When magnesium molybdate (#88) is calculated with DFT-HSE06, the lowest Γ-point phonon frequency excluding acoustic modes (imaginary reported as negative) is 48.67 cm⁻¹.
We ran DFT-PBEsol on InGaAl2P4 (P-42m) (+2.4% uniaxial strain along [001], other dimensions held) and found that its lowest Γ-point phonon frequency excluding acoustic modes (imaginary reported as negative) is 79.53 cm⁻¹.
We ran DFT-PBEsol on CdAlPSe (R3m) and found that its lowest Γ-point phonon frequency excluding acoustic modes (imaginary reported as negative) is 59.20 cm⁻¹, its mean high-frequency relative permittivity is 8.026 and its long-wavelength index of refraction (isotropic average) is 2.833.
We ran PET-MAD-S 1.6 (machine-learned potential) on SnCdS2 (P3m1) and found that its lowest Γ-point phonon frequency excluding acoustic modes (imaginary reported as negative) is 41.77 cm⁻¹.
We ran DFT-r2SCAN on KMg4PAs2 (P4/mmm) and found that its lowest Γ-point phonon frequency excluding acoustic modes (imaginary reported as negative) is 44.35 cm⁻¹, its lattice thermal conductivity at 300 K, averaged over x, y and z is 1.948 W m-1 K-1, its in-plane (⊥ c) lattice thermal conductivity at 300 K is 2.658 W m-1 K-1, its c-axis component of the lattice thermal conductivity tensor at 300 K is 0.527 W m-1 K-1 and its isotropic average of the lattice thermal conductivity tensor at 300 K in the absence of isotopic disorder is 1.997 W m-1 K-1.
When TaNb3Se2 (P4mm) (+3% biaxial strain in the (001) plane) is calculated with HSE06+D3(BJ), the lowest Γ-point phonon frequency excluding acoustic modes (imaginary reported as negative) is 62.94 cm⁻¹.
We ran DFT-PBEsol on chalcopyrite copper gallium telluride (uniaxial strain ∥ [001]: -0.75%) and found that its lowest Γ-point phonon frequency excluding acoustic modes (imaginary reported as negative) is 55.34 cm⁻¹.
We ran rVV10 on Br4ClIIn2 (#1) and found that its lowest Γ-point phonon frequency excluding acoustic modes (imaginary reported as negative) is 44.05 cm⁻¹.
We ran SevenNet-0 (machine-learned potential) on Al2Co3V (#123) (using the ZrCo3Al2 cell parameters) and found that its lowest Γ-point phonon frequency excluding acoustic modes (imaginary reported as negative) is 82.14 cm⁻¹.
We ran DFT-PBEsol on PbSe4Sr3 (#123) (-1% (001) biaxial strain) and found that its lowest Γ-point phonon frequency excluding acoustic modes (imaginary reported as negative) is 36.28 cm⁻¹.
When AsIn4N3 (#6) is calculated with DFT-PBEsol, the lowest Γ-point phonon frequency excluding acoustic modes (imaginary reported as negative) is 46.13 cm⁻¹.
When Ir3Au (R-3m) (-1% biaxial strain in the (0001) plane) is calculated with SevenNet-0 (machine-learned potential), the lowest Γ-point phonon frequency excluding acoustic modes (imaginary reported as negative) is 33.80 cm⁻¹.